{"formula": "YVSeS3", "sg": "P-1", "xc": "r²SCAN+rVV10", "energy per unit area required to peel a layer from the bulk [meV/Å²]": 16.2, "E_exfoliation [meV per atom]": 58, "ionisation energy I of the free-standing layer [eV]": 6.68, "χ (monolayer) [eV]": 5.25}
{"formula": "triclinic Ag3FeF8", "sg": "P1", "xc": "PBEsol+U", "electronic dielectric constant": 3.42, "lattice contribution to the permittivity ε_latt": 2.79, "refraction index": 1.85, "optical birefringence": 0.370, "normal-incidence reflectivity from ε_∞": 0.089, "electronic polarizability α_e [Å³ per formula unit]": 21.9}
{"formula": "tetragonal SrPdSn2Si", "sg": "I4mm", "xc": "r2SCAN", "Sr 4d contribution to N(E_F) in states per eV per Sr atom": 0.19, "Pd 4d contribution to N(E_F) in states per eV per Pd atom": 0.16, "Sn 5s contribution to N(E_F) in states per eV per Sn atom": 0.052, "Sn 5p contribution to N(E_F) in states per eV per Sn atom": 0.30, "Si 3p contribution to N(E_F) in states per eV per Si atom": 0.36}
{"formula": "LiCd2MoF8", "sg": "Cmmm", "xc": "r²SCAN+U", "formation energy [eV per atom]": -2.68}
{"formula": "hexagonal CsPb(CO3)F", "sg": "P-6m2", "case": "hole transport", "xc": "r²SCAN with spin–orbit coupling", "Seebeck coefficient α for a doping density of 1e+18/cm³ at 300 K [uV/K]": 542, "Seebeck coefficient α for a doping density of 1e+19/cm³ at 300 K [uV/K]": 345, "Seebeck coefficient α for a doping density of 1e+20/cm³ at 300 K [uV/K]": 165, "Seebeck coefficient α for a doping density of 1e+21/cm³ at 300 K [uV/K]": 47}
{"formula": "Cs3B6H12Se4Br", "sg": "P63mc", "case": "Se vacancy, site 2b at 1/3 2/3 0.28, in equilibrium with the phases into which the crystal would decompose", "xc": "r²SCAN with HSE06 band edges", "remark": "further charges may be stable", "formation energy E_f of the defect with charge +2 for a Fermi level at the top of the valence band [eV]": 1.99, "formation energy E_f of the defect with charge +1 for a Fermi level at the top of the valence band [eV]": 1.33, "formation energy E_f of the defect with charge 0 for a Fermi level at the top of the valence band [eV]": 1.68}
{"formula": "tetragonal ZrCrP", "sg": "P4/nmm", "xc": "r2SCAN", "N(E_F) [per eV per atom]": 0.47}
{"formula": "rhombohedral NaCu4Sb2", "sg": "R-3m", "case": "(10-11) face, outermost layer Cu, subsurface Sb", "xc": "r2SCAN", "vacuum work function [eV]": 4.38}
{"formula": "P63/mmc Tc(10-10) on Fm-3m TiN(100)", "xc": "r²SCAN+rVV10", "interfacial work of separation [J m-2]": 2.49, "shortest nearest-neighbor distance across the interface [Å]": 2.11, "work function of Tc minus that of TiN [eV]": 1.84}
{"formula": "tetragonal In2TeS4", "sg": "I4/m", "case": "neutral vacancy on the S sublattice, S-rich", "xc": "r²SCAN+rVV10", "ΔE_f without atomic relaxation [eV]": 2.79, "variation of the total magnetic moment [μB]": 0.0}
{"formula": "hexagonal Zr3Pd2NiAl3", "sg": "P-62m", "case": "-1% uniaxial strain along [11-20]", "xc": "TPSS", "density of states N(E) averaged over approximately E_F ± 0.2 eV [states/eV per atom]": 0.520}
{"formula": "monoclinic In4AlAs3Sb2", "sg": "Cm", "case": "(010) face, 6.5 Å film", "xc": "HSE06", "surface EA [eV]": 4.33}
{"formula": "trigonal Ba3YRu2O9", "sg": "P-3m1", "xc": "r2SCAN", "number of 2p electrons per oxygen atom in filled states": 5.0, "DOS-weighted average of E − E_F over occupied O 2p states [eV]": -3.60}
{"formula": "tetragonal Ca4As2O(001) covered by tetragonal zirconium silicon sulfide (001)", "xc": "r²SCAN+rVV10 with HSE06 band edges", "remark": "this method failed a lab check: a barrier's change between two metals on one substrate", "Φ_Bn [eV]": 1.60, "Φ_Bp [eV]": 0.26}
{"formula": "monoclinic Cs2TeS4", "sg": "C2/m", "xc": "r²SCAN+rVV10 shifted to the HSE06 gap", "calculated absorption onset relative to the band gap [eV]": 0.25, "energy at which direct absorption first reaches 10 per micrometre [eV]": 2.54, "589 nm absorption coefficient due to k-conserving transitions [per μm]": 0.00, "ideal solar conversion efficiency of a 0.5 micron thick PV cell without phonon-assisted absorption [%]": 12.1}
{"formula": "orthorhombic Ba8RhPt2Sn", "sg": "Cmmm", "xc": "r2SCAN", "formation energy [eV per atom]": -0.52}